We ran r²SCAN and r²SCAN+rVV10 on WMoSe₃S in P6̄m2 and found that its electronic permittivity is 12.1, its ionic permittivity is 0.20, its refractive index is 3.47, its birefringence is 1.363, its reflectance below the gap is 0.306 and its electronic polarisability is 22.5 Å³ per formula unit.

When LaF₃ in P6₃/mmc is calculated with hybrid DFT (HSE06), the electronic permittivity is 2.63, the refractive index is 1.62, the birefringence is 0.004, the reflectance below the gap is 0.056 and the electronic polarisability is 4.62 Å³ per formula unit. Measurements on LaF3 (P-3c1) find a refractive index of 1.615 (single crystal, at 442 nm, 300 K).

When RbCON4H in P-1 is calculated with hybrid DFT (HSE06), the electronic permittivity is 2.36, the refractive index is 1.54, the birefringence is 0.223, the reflectance below the gap is 0.045 and the electronic polarisability is 8.33 Å³ per formula unit.

We ran DFT (r2SCAN) on orthorhombic PrGaO₃ and found that its electronic permittivity is 4.52, its ionic permittivity is 16.7, its refractive index is 2.13, its birefringence is 0.041, its reflectance below the gap is 0.130 and its electronic polarisability is 7.54 Å³ per formula unit.

We ran hybrid DFT (HSE06) on SrCa₂WO₆ in R3 and found that its electronic permittivity is 3.58, its refractive index is 1.89, its birefringence is 0.029, its reflectance below the gap is 0.095 and its electronic polarisability is 15.7 Å³ per formula unit.

When CaSnO₃ in P2₁/c is calculated with hybrid DFT (HSE06), the electronic permittivity is 3.60, the refractive index is 1.90, the birefringence is 0.052, the reflectance below the gap is 0.096 and the electronic polarisability is 7.15 Å³ per formula unit.

We ran hybrid DFT (HSE06) on MgTeO₄ in P2/c and found that its electronic permittivity is 3.46, its refractive index is 1.86, its birefringence is 0.152, its reflectance below the gap is 0.091 and its electronic polarisability is 7.11 Å³ per formula unit.

We ran hybrid DFT (HSE06) on half-Heusler ZrNiGe and found that its electronic permittivity is 17.7, its refractive index is 4.21, its birefringence is 0.000, its reflectance below the gap is 0.380 and its electronic polarisability is 10.2 Å³ per formula unit.

When K₂Hf₂O₅ in Pnna is calculated with hybrid DFT (HSE06), the electronic permittivity is 3.29, the refractive index is 1.81, the birefringence is 0.081, the reflectance below the gap is 0.084 and the electronic polarisability is 14.0 Å³ per formula unit.